AuKS in Cmcm / r2SCAN+rVV10 / average vibrational frequency of the potassium atoms: 111 1/cm / average vibrational frequency of the gold atoms: 74 1/cm / average vibrational frequency of the sulfur atoms: 245 1/cm
Co₇Ti in Fm3̄m / r2SCAN meta-GGA / density: 8.44 g/cm³ / atomization energy per atom: 4.77 eV/atom / N(EF): 0.49 per eV per atom
Ca2Ni4IrSb3 in P-4m2, 193Ir Mössbauer spectrum / r2SCAN meta-GGA / Ir isomer shift relative to Ir metal: 0.32 mm/s
GaW₃ in Pm3̄n / LAK / mean density of states in a window of roughly ±0.4 eV centred on EF: 0.363 states/eV per atom
AgCo₂Cu in Pmma / r2SCAN meta-GGA / net magnetization: 0.91 μB per atom
MgSe₃Zn₂ in Cc, zinc-on-selenium antisite (Zn_Se), 4a position (0.37, 0.24, 0.63), optimal growth conditions for forming this defect / r2SCAN with HSE06 band edges (remark: further charges may be stable) / defect formation enthalpy with the Fermi energy at midgap: 2.62 eV
BaSrSiO4 in P212121 / r2SCAN meta-GGA / stiffness coefficient c11: 145 GPa / stiffness coefficient c12: 47.1 GPa / stiffness coefficient c13: 51.5 GPa / stiffness coefficient c22: 190 GPa / stiffness coefficient c23: 49.8 GPa / stiffness coefficient c33: 159 GPa
Ba2P2TeO9 in P-1, K on Ba's site, site 2i at 0.37 0.81 0.42 / HSE06 hybrid DFT (remark: further charges may be stable) / E(-/0) - E_VBM: 0.63 eV / E_CBM - E(-/0): 4.53 eV
La7Bi3N2 in Cmmm / PET-MAD-S 1.6 (machine-learned potential) / lowest zone-center optical phonon frequency (negative if imaginary): 27.48 1/cm
Bi₄HfZr₃ in Pmmn, neutral hafnium-on-zirconium antisite (Hf_Zr) (next to 6 Bi, 2 Hf and 2 Zr), cell size N_atoms = 32 / r2SCAN meta-GGA / mean density of states in a window of roughly ±0.4 eV centred on EF: 0.549 states/eV per atom
In₃S₆Sc in R3, evaluated at temperature T = 300 K / r2SCAN meta-GGA / percentage ratio of third-order to harmonic forces under classical thermal sampling: 19 / four-phonon percentage of the total scattering rate of heat-carrying phonons: 7 / percent of lattice heat conduction due to interband phonon tunneling: 9
Hf7ZrO16 in P1 / r2SCAN meta-GGA / mean net atomic charge of Hf from Bader analysis: 2.74 e / mean net atomic charge of Zr from Bader analysis: 2.70 e / mean net atomic charge of O from Bader analysis: -1.37 e